Computed values

TiMnO4 (Pmn2_1, No. 31) was studied in CHGNet 0.3.0 (machine-learned potential) (remark: not the ground state), where its volume of the unit cell (12 atoms) equals 134.9 Å³ and its volume per atom equals 11.24 Å³. Within PBE, Ag2TaNbO6 (C2) is found to have a volume of the unit cell (20 atoms) of 334.3 Å³. CuInTe2 (R3m) was studied in LDA, where its volume of the unit cell (hexagonal axes, Z = 3) equals 339.6 Å³ and its volume per atom equals 28.30 Å³. AlGaO3 (R3c, No. 161) was studied in PBEsol, where its volume of the unit cell (hexagonal axes) equals 273.9 Å³ and its number of atoms in the cell equals 30. Within PBEsol, K2PdBr3Cl (Amm2, No. 38) is found to have a volume of the unit cell (14 atoms) of 445.6 Å³. AgNiTiS3 (P21/m) was studied in r²SCAN, where its volume of the unit cell (Z = 2) equals 215.5 Å³. Ag2ZnGeSe2Te2 (C2, No. 5) was studied in r2SCAN+SOC, where its volume of the unit cell (Z = 2) equals 441.6 Å³ and its volume per atom equals 27.60 Å³. CrTe2 (C2/m) was studied in r2SCAN+rVV10, where its volume of the unit cell (Z = 6) equals 465.3 Å³. GeGa2Sb2Te7 (P-3m1, No. 164) was studied in rev-vdW-DF2, where its volume of the unit cell equals 348.5 Å³, its number of atoms in the cell equals 12 and its volume per atom equals 29.04 Å³. Within PBEsol+D3, SbN2F5 (Immm) (remark: doubtful: it relaxed to a cell whose proportions differ from the given one's by over 8%) is found to have a volume of the unit cell of 240.5 Å³ and a number of atoms in the cell of 16. Within PBEsol, Cs2TlRhCl6 (Fm-3m, No. 225) is found to have a volume of the unit cell of 1161 Å³ and a number of formula units Z of 4. Within PBEsol+U, EuPt4Ag (F-43m, No. 216) (remark: not the ground state) is found to have a volume of the unit cell (24 atoms) of 428.4 Å³. Ti2SiSb3 (P-4m2, No. 115) was studied in r2SCAN-L, where its volume of the unit cell (6 atoms) equals 119.8 Å³ and its volume per atom equals 19.96 Å³. Within LDA, Sn6PbGeSi4 (C222, No. 21) is found to have a volume of the unit cell of 683.5 Å³ and a number of formula units Z of 2. BaSr3Ag (P2_1/m, No. 11) was studied in r²SCAN, where its volume of the unit cell (Z = 2) equals 494.0 Å³. Within r2SCAN+SOC, Au3In2Sn (R32, No. 155) is found to have a volume of the unit cell (hexagonal axes, 18 atoms) of 402.3 Å³. Within PBEsol, ScAg5 (P4/mmm, No. 123) is found to have a volume of the unit cell of 105.0 Å³ and a number of formula units Z of 1. AgHg2GaS4 (I-42m) was studied in LDA, where its volume of the unit cell (Z = 2) equals 360.9 Å³ and its volume per atom equals 22.56 Å³. Within PBEsol, KMgAs (P4/nmm, No. 129) is found to have a volume of the unit cell of 158.5 Å³ and a number of formula units Z of 2. Within r²SCAN, Zr7Zn (P4/mmm) is found to have a volume of the unit cell of 175.8 Å³ and a number of atoms in the cell of 8. PbGe7 (P3m1, No. 156) was studied in PBE, where its volume of the unit cell (8 atoms) equals 208.4 Å³. LiCrTiO4 (Imma, No. 74) was studied in r2SCAN+U, where its volume of the unit cell (Z = 4) equals 288.1 Å³ and its volume per atom equals 10.29 Å³. In3Al2P5 (C2, No. 5) was studied in MACE-MPA-0+D3(BJ) (machine-learned potential), where its volume of the unit cell equals 469.2 Å³ and its number of formula units Z equals 2. LuNbO4 (P-4m2, No. 115) was studied in PBE, where its volume of the unit cell (Z = 1) equals 69.04 Å³ and its volume per atom equals 11.51 Å³. Within r2SCAN+rVV10, BaScAu2Sb2 (P-3m1, No. 164) is found to have a volume of the unit cell of 154.7 Å³ and a number of atoms in the cell of 6. TiWC (Pmn2_1, No. 31) was studied in r²SCAN, where its volume of the unit cell equals 74.84 Å³ and its number of formula units Z equals 2. La6Ag5Al (Cmmm) was studied in PET-MAD-S 1.6 (machine-learned potential), where its volume of the unit cell (Z = 2) equals 658.7 Å³. Within PBEsol, MgCd2O3 (Cm, No. 8) is found to have a volume of the unit cell (Z = 4) of 352.5 Å³ and a volume per atom of 14.69 Å³. cubic BP was studied in LDA, where its volume of the unit cell (Z = 4) equals 90.69 Å³. In5N2PAs2 (R3m, No. 160) was studied in r2SCAN-L, where its volume of the unit cell (hexagonal axes) equals 677.1 Å³ and its number of formula units Z equals 3. Within rVV10, SiSTe (P2/m, No. 10) is found to have a volume of the unit cell (6 atoms) of 142.2 Å³ and a volume per atom of 23.70 Å³. Sr2CuO2Br (R-3m, No. 166) was studied in PET-OMat-S (machine-learned potential), where its volume of the unit cell (hexagonal axes) equals 411.8 Å³, its number of formula units Z equals 3 and its volume per atom equals 22.88 Å³.